Calculations on Au incorporated on the Ta site (AuTa) in Ta–O glass (28.6 at.% Ta and 71.4 at.% O) (avg. over sites) with hybrid DFT (HSE06) (remark: this method missed its lab check; a learned potential made the glass) yield a vertical level above valence band (charge -4 to -3) of 1.33 eV and a vertical level below conduction band (charge -4 to -3) of 3.56 eV.

Calculations on CsAl2P5O16 (Pc) with DFT (r2SCAN) yield a volume of 13.2 Å³/atom.

Calculations on Li4Ni3MnFe2W2O16 (Cm) with r2SCAN+U yield a magnetic moment of 0.04 μB/atom.

Calculations on Ta2Nb2C5 (Cm) (+1.2% equibiaxial strain in (001)) with PET-OMat-S (machine-learned potential) yield an energy relative to the unstrained cell of 5.669 meV/atom and a mean in-plane stress, positive in tension of 6.190 GPa.

Calculations on HfNi4B4 (P42/nmc) with DFT (r2SCAN) yield an interband ε2 (0.5 eV) of 44, an interband ε2 (0.75 eV) of 35, an interband ε2 (1 eV) of 41, an interband ε2 (1.25 eV) of 28, an interband ε2 (1.5 eV) of 19 and an interband ε2 (2 eV) of 23.

With r2SCAN+rVV10, we obtain for K3BiPu3S8 (R-3m) a sizes of spin moments (with spin-orbit coupling, Pu) of 4.32 μB and a net spin moment (with spin-orbit coupling) of 13.54 μB per formula unit.

Calculations on Rb3MnF5 (I4/mcm) with hybrid DFT (HSE06) yield a calculated least direct gap of 5.32 eV.

Calculations on Sc3Fe2Ge7 (Cmmm) with DFT (r2SCAN) yield a largest spin moment within a sphere of 1.16 μB.

With r2SCAN+rVV10, we obtain for cubic LuS(100)/double perovskite Ca3WO6(010) a shortest distance across of 2.01 Å and an interface dipole of -0.60 eV.

With hybrid DFT (HSE06), we obtain for the (010) Ga2Si2O7 surface (P21/c) (2 O termination above Ga, from the bulk band edges) a surface electron affinity of 3.36 eV.

Calculations on electrons in Na2S·5H2O (Cmcm) with HSE06 + SOC yield a highest power factor over relaxation time (300 K) of 2.7 ×10¹⁰ W/(m K² s), a highest power factor over relaxation time (600 K) of 7.5 ×10¹⁰ W/(m K² s) and a highest power factor over relaxation time (900 K) of 14 ×10¹⁰ W/(m K² s).

Calculations on zinc-blende LiF (F-43m) with hybrid DFT (HSE06) yield a calculated band gap of 10.17 eV. In experiments on LiF (Fm-3m), the band gap is 13.6 eV (direct).

With r2SCAN+U, we obtain for K2NaNiF6 (I4/mmm) an energy above hull of 0.0 meV/atom and a density of 3.35 g/cm³.

With DD-r2SCANH, we obtain for Mg4SnSiO8 (F-43m) a calculated band gap of 6.84 eV.

Calculations on CaMgScIn (F-43m) with DFT-LDA yield a lowest optical phonon at the zone centre (negative if imaginary) of 128.7 cm⁻¹.

With r2SCAN+rVV10, we obtain for SrLaAuTe2Se (Cmcm) a distance to the next valence band of 0.00 eV.

Calculations on wurtzite ZnO (P63mc) (-0.5% uniaxial strain along [1-100]) with DFT (PBEsol) yield a lowest optical phonon at the zone centre (negative if imaginary) of 87.78 cm⁻¹, a mean lattice thermal conductivity at 300 K of 46.55 W/(m K), a lattice thermal conductivity across the c axis at 300 K of 44.87 W/(m K), a lattice thermal conductivity along the c axis at 300 K of 49.91 W/(m K) and a mean lattice thermal conductivity at 300 K with a single isotope of each element of 51.66 W/(m K). Measurements on unstrained ZnO (P63mc) find a thermal conductivity of 54 W/(m K) (single crystal, along c, 300 K). Measurements on unstrained ZnO (wurtzite, P63mc) find a thermal conductivity of 0.54 W/(cm K), or 54 W/(m K) (300 K) and a thermal conductivity of 60 W/(m K) (in the basal plane).

With DFT (r2SCAN), we obtain for Ni2Ge (Pmmn) an electrons per atom (filled shells, Ni 3d) of 8.9, a band centre from the Fermi level (filled shells, Ni 3d) of -1.95 eV, an electrons per atom (filled shells, Ge 4s) of 1.5, a band centre from the Fermi level (filled shells, Ge 4s) of -9.81 eV, an electrons per atom (filled shells, Ge 4p) of 3.1 and a band centre from the Fermi level (filled shells, Ge 4p) of -4.64 eV.

With PET-OMat-S (machine-learned potential), we obtain for Cs3AgMoWO8 (P3m1) (constrained to the Cs3NaMoWO8 lattice) a lowest optical phonon at the zone centre (negative if imaginary) of 26.49 cm⁻¹.

With r2SCAN with HSE06 band edges, we obtain for Zr incorporated on the Y sublattice (ZrY) in trigonal Y2O2S a zero phonon line (hole capture at charge 0) of 3.49 eV, a relaxation energy (hole capture at charge 0) of 0.87 eV, a mean phonon energy (hole capture at charge 0) of 55 meV, a lower bound on the Huang Rhys factor (hole capture at charge 0) of 15.6, a classical barrier to nonradiative capture (hole capture at charge 0) of 1.99 eV and an emission peak if radiative (hole capture at charge 0) of 2.63 eV.

With SevenNet-l3i5 (machine-learned potential), we obtain for Sr2TiGaN (P4/mmm) a volume of 24.0 Å³/atom.

Calculations on the (101) CaRhIn surface (Pnma) (CaRh termination above Ca) with DFT (r2SCAN) yield an outer atoms move out from slab middle (Rh) of -0.19 Å and an outer atoms move out from slab middle (Ca) of 0.01 Å.

Calculations on the (001) surface of LaCuI (C2/m) with r2SCAN+rVV10 yield a surface energy of 0.11 J/m2.

Calculations on NbPdPt6 (Fmmm) with DFT (r2SCAN) yield a states at Fermi level with spin-orbit coupling of 0.63 per eV per atom.

Calculations on Pnnm NiSb2(010) on P-3m1 Ta2C(0001) with r2SCAN+rVV10 yield a work of separation of 2.85 J/m², a shortest distance across of 2.61 Å and a contact potential of -0.37 eV.

Calculations on La3RuTe2 (I4/mmm) with r2SCAN+rVV10 yield an interband ε2 (3 eV) of 13 and an interband ε2 (5 eV) of 10.

With r2SCAN with HSE06 band edges, we obtain for a vacant Ba site (VBa) in BaZnAsF (P4/nmm) (growth conditions most conducive to defect formation) a formation energy with Fermi level at valence band top (charge 0) of 2.44 eV, a formation energy with Fermi level at valence band top (charge -1) of 2.48 eV and a formation energy with Fermi level at valence band top (charge -2) of 2.63 eV.

Calculations on a film of tetragonal BaTiO3(100) on hexagonal ZnS(10-10) [4H polytype] with r2SCAN+rVV10 with HSE06 band edges yield a valence offset (film less substrate) of 0.41 eV and a conduction offset (film less substrate) of 0.26 eV.

Calculations on FrLi2H3 (Cmcm) with DFT (r2SCAN) yield an electrons per atom (filled shells, H 1s) of 1.6 and a band centre from the valence band top (filled shells, H 1s) of -0.72 eV.

Calculations on SiC (P42/mnm) with non-SCC DFTB (tight binding) yield an energy relative to the P63mc structure of 162.8 meV/atom.

Calculations on Nb vacancy in Sr2AlNbO6 (Fm-3m) with r2SCAN with HSE06 band edges yield a unpaired electrons (charge +3) of 0.00, a unpaired electrons (charge +1) of 0.00, a unpaired electrons (charge 0) of 1, a unpaired electrons (charge -1) of 0.00 and a unpaired electrons (charge -5) of 0.00.

With DFT (r2SCAN), we obtain for the N–P complex (NO–PSi) in zircon-type HfSiO4 a binding energy (positive if they attract) (N_O(+1) + P_Si(+1) → N_O–P_Si(+2)) of -0.37 eV, a binding energy (positive if they attract) (N_O(0) + P_Si(+1) → N_O–P_Si(+1)) of 0.27 eV, a binding energy (positive if they attract) (N_O(-1) + P_Si(+1) → N_O–P_Si(0)) of 1.14 eV and a binding energy (positive if they attract) (N_O(-1) + P_Si(-1) → N_O–P_Si(-2)) of 0.23 eV.